DFT results

formula	space group	method	remark	orientationally averaged effective hole mass (harmonic average) [m0]
Hf₃Sn₂S₅Se₅	P3m1	SOGGA	doubtful: the gap is so narrow that the bands may be inverted	0.251